With r²SCAN, we obtain for 193Ir Mössbauer spectroscopy of NiRh2Ir (space group Pmmm, no. 47) an iridium isomer shift referenced to metallic iridium of 0.72 mm/s.
With r²SCAN, we obtain for the 193Ir Mössbauer spectrum of K2Ir3O9 (space group I23) an iridium isomer shift referenced to metallic iridium of 0.29 mm/s.
Calculations on the 193Ir Mössbauer spectrum of AgIrF6 (space group R-3) with r²SCAN yield an iridium isomer shift referenced to metallic iridium of -0.76 mm/s.
With r²SCAN, we obtain for 193Ir Mössbauer spectroscopy of Sc3IrB7 (space group Cmcm, no. 63) an iridium isomer shift referenced to metallic iridium of 0.43 mm/s.
With r²SCAN, we obtain for the 193Ir Mössbauer spectrum of TaMnIrAl (space group F-43m) an iridium isomer shift referenced to metallic iridium of 0.97 mm/s and an Ir quadrupole splitting of 0.00 mm/s.
With r²SCAN, we obtain for 193Ir Mössbauer spectroscopy of Cr2Rh6Ir (space group C2/m, no. 12) an iridium isomer shift referenced to metallic iridium of 1.09 mm/s.
Calculations on 193Ir Mössbauer spectroscopy of FeIr2Al8 (space group Immm, no. 71) with r²SCAN yield an iridium isomer shift referenced to metallic iridium of 0.49 mm/s.
With r²SCAN, we obtain for 193Ir Mössbauer spectroscopy of ZrIrPtIn (space group I-4m2, no. 119) an iridium isomer shift referenced to metallic iridium of -0.31 mm/s.